Computed values

[r2SCAN] orthorhombic BaInGa2Ge in Imm2: 4s orbital population per Ga atom (occupied states) = 1.2, gallium 4s band centre (filled states only, Fermi level at zero) = -6.40 eV, 4p orbital population per Ga atom (occupied states) = 2.2, gallium 4p band centre (filled states only, Fermi level at zero) = -3.50 eV, 4s orbital population per Ge atom (occupied states) = 1.4, germanium 4s band centre (filled states only, Fermi level at zero) = -8.85 eV
[r2SCAN] (2 1 1) tetragonal Th2Tl surface in I4/mcm, Tl termination above Th: γ_surf = 1.07 J/m^2
[r2SCAN] tetragonal Sr2Zn3Ga4Sn in P-4m2: mean Bader charge on strontium atoms = 1.37 e, mean Bader charge on zinc atoms = -0.27 e, mean Bader charge on gallium atoms = -0.41 e, mean Bader charge on tin atoms = -0.28 e
[PBEsol] tetragonal ZrCoGa5 in P4/mmm: room-temperature resistivity = 16.2 μΩ-cm
[r²SCAN+rVV10] orthorhombic K2NaLiTe2 in Ibam: calculated bandgap energy = 2.84 eV
[r²SCAN+U] monoclinic Cr2MoF8 in C2/m: transport spin polarization = 100 %
[LDA] trigonal Mg2In2Se5 in P-3m1: formation enthalpy = -0.88 eV/atom
[r2SCAN] monoclinic AgBi2TaO6 in P2_1/c: modulus of rigidity = 41.1 GPa, E-modulus = 105 GPa, ν = 0.27, theoretical density = 9.03 g/cm³, K = 66.7 GPa, A^U = 1.4
[PBEsol] tetragonal LiCaAs in P4/nmm: calculated smallest direct gap = 0.962 eV
[r2SCAN] orthorhombic FeNiCu in Imm2: partial DOS of Fe 3d states at E_F per eV and Fe atom = 0.57, partial DOS of Ni 3d states at E_F per eV and Ni atom = 0.42, partial DOS of Cu 3d states at E_F per eV and Cu atom = 0.10
[r2SCAN] monoclinic AgCuGaF6 in C2/c: E above hull = 34 meV per atom, E_coh per atom = 3.80 eV/atom, theoretical density = 4.82 g/cm³
[HSE06] rhombohedral Co3CuAl3 in R3m, ε_[0001] = -1.5%, uniaxial: electronic density of states near the Fermi level (within about 0.2 eV) = 0.324 states/eV per atom, spin polarisation near the Fermi level = -28.61 %, largest atomic spin magnetic moment = 2.039 μ_B
[r2SCAN] trigonal Sc3Au2Zn in P-3m1: width of the photon-energy range with hyperbolic dispersion = 0.00 eV, average imaginary part of the interband relative permittivity (800–2500 nm) = 23
[r2SCAN] NbIrZn in Pnma: Wulff-averaged surface energy = 1.867 J/m^2, Wulff area fraction of the main facet family = 26 %, degree of flatness of the equilibrium particle shape = 1.26, equilibrium crystal shape (ECS) elongation = 1.02, sphericity Ψ of the equilibrium particle shape = 0.94, 5 nm particle formation energy = -0.157 eV/atom
[r2SCAN] orthorhombic PbSn2O6 in Pbcn: atomic volume = 12.4 Å3/atom
[r²SCAN+rVV10] monoclinic K2NaNpBr8 in P2/m: Np-site μ_spin magnitude (incl. SOC) = 2.82 μ_B
[r2SCAN] tetragonal Sc3GaAl2 in P4/mmm: Ga-site V_zz = -0.36 ×10²¹ V/m², EFG asymmetry parameter η at the Ga site = 0.00, absolute value of eQV_zz/h at the gallium nucleus = 1.51 MHz, highest NQR transition frequency for Ga = 0.754 MHz, Al-site V_zz = 0.07 ×10²¹ V/m², EFG asymmetry parameter η at the Al site = 0.00
[r2SCAN] cubic V2MoCr in Fm-3m, neutral antisite vanadium on the Cr sublattice, 32-atom supercell, elemental reference states: formation enthalpy = -0.22 eV
[r²SCAN with spin–orbit coupling] tetragonal Al2MoO6 in P4_2/mnm, mobile holes (h⁺) (remark: The undoped crystal's own electrons and holes change the coefficient by 10 μV/K or more up to 10¹⁸ per cm³ at 900 K, and the second set's often at heavier doping and lower temperature too. Those values hang on the gap, and on giving electrons and holes the same relaxation time. r2SCAN usually makes a gap too narrow. HSE06 gives these bands a gap of 2.21 eV): Seebeck coefficient at 600 K and a carrier concentration of 1e+18 cm⁻³ = 653 uV/K, Seebeck coefficient at 600 K and a carrier concentration of 1e+19 cm⁻³ = 455 uV/K, Seebeck coefficient at 600 K and a carrier concentration of 1e+20 cm⁻³ = 260 uV/K, Seebeck coefficient at 600 K and a carrier concentration of 1e+21 cm⁻³ = 94 uV/K
[r²SCAN+rVV10] trigonal BaSrAu2Sb2 in P-3m1: partial DOS of Ba 5d states at E_F per eV and Ba atom = 0.016, partial DOS of Sr 4d states at E_F per eV and Sr atom = 0.011, partial DOS of Au 5d states at E_F per eV and Au atom = 0.011, partial DOS of Sb 5s states at E_F per eV and Sb atom = 0.006, partial DOS of Sb 5p states at E_F per eV and Sb atom = 0.044
[HSE06] tetragonal TaMo2O6 in P4_2/mnm: atomic volume = 11.6 Å3/atom
[r²SCAN+rVV10 shifted to the HSE06 gap] monoclinic Sc2Te3 in C2/m: calculated E_onset − E_g = 1.03 eV, energy at which direct absorption first reaches 10 per micrometre = 1.93 eV, direct-transition absorption coefficient α(589 nm) = 18 per μm, ideal solar cell efficiency η (thickness L = 0.5 μm, direct absorption) = 6.5 %
[r2SCAN] MnNi3Ga in C2/c, (110) surface: work function = 4.53 eV
[r2SCAN] Li2Tl2US4 in C2/m: volume magnetization μ_0M = 0.11 T